DFT results

| Crystal | Symmetry | Case | Theory | Remark | Result | expt. |
|---|---|---|---|---|---|---|
| tetragonal In1 O8 P2 Y1 | I-4m2 | - | r2SCAN | - | highest phonon frequency 1186 cm-1; highest longitudinal phonon frequency at gamma 1186 cm-1; mean phonon frequency 478 cm-1; Debye temperature of the mean phonon frequency 917 K; widest phonon gap 281 cm-1; zero point energy 88.9 meV/atom | - |
| junction between In0.25Ga0.75As0.0625Sb0.9375 and GaSb, coherently strained to (001)-oriented AlSb | - | - | HSE06 + spin-orbit coupling | - | electron barrier from the first layer into the second 0.165 eV; hole barrier from the first layer into the second -0.016 eV; computed first layer's gap 0.317 eV; computed second layer's gap 0.466 eV | - |
| dolerophanite (copper oxysulfate) | - | - | r2SCAN | - | formation energy -1.09 eV/atom | formation enthalpy = -927.6 kJ/mol (298 K) |
| tetragonal strontium cobalt boride (SrCo4B4) | P4_2/n | - | r2SCAN | metallic, and in good metals electrons carry most of the heat | bulk over shear modulus 1.72; longitudinal sound speed 7.40 km/s; transverse sound speed 4.24 km/s; mean sound speed 4.71 km/s; Debye temperature 640 K; minimum lattice thermal conductivity 1.8 W/(m K) | - |
| Zn2Ge3O8 | P4332 | - | r2SCAN | - | formation energy -1.78 eV/atom | - |
| orthorhombic Ti3Al2Sn intermetallic | Cmmm | - | r2SCAN | - | field gradient Vzz (Al) -2.67 ×10²¹ V/m²; field gradient's asymmetry (Al) 0.03; quadrupole coupling size (Al) 9.47 MHz; highest NQR line (Al) 2.84 MHz; field gradient Vzz (Sn) -14.0 ×10²¹ V/m²; field gradient's asymmetry (Sn) 0.24 | - |
| tetragonal CaCdGa3 intermetallic | I-4m2 | - | PBEsol | - | density of states within about 0.2 eV of the Fermi level 0.211 states/eV per atom; shear modulus (Hill average) 32.72 GPa; Young's modulus (Hill average) 82.57 GPa; elastic constant C11 90.86 GPa; elastic constant C12 39.37 GPa; elastic constant C13 33.39 GPa | - |
| orthorhombic zinc aluminum fluoride (ZnAlF5) | Immm | negative charge carriers (e⁻) | r2SCAN + spin-orbit coupling | - | highest power factor over relaxation time (300 K) 3.1 ×10¹⁰ W/(m K² s); highest power factor over relaxation time (600 K) 8.7 ×10¹⁰ W/(m K² s); highest power factor over relaxation time (900 K) 16 ×10¹⁰ W/(m K² s) | - |
| orthorhombic Al2 Ge1 O5 | Cmcm | - | r2SCANh | - | static dielectric constant 11.5 | - |
| monoclinic lithium ytterbium chloride (LiYb2Cl5) | C2/c | - | r2SCAN | - | energy above hull 6 meV/atom; cohesive energy 3.99 eV/atom; density 5.05 g/cm³; formation energy with spin-orbit coupling -2.444 eV/atom | - |
| orthorhombic scandium platinum oxide (Sc3PtO) | Cmcm | - | r2SCAN | - | states at the Fermi level 0.73 per eV per atom | - |
| monoclinic C1 Sc3 Se1 | P2_1/m | - | r2SCAN | - | states at the Fermi level 0.45 per eV per atom | - |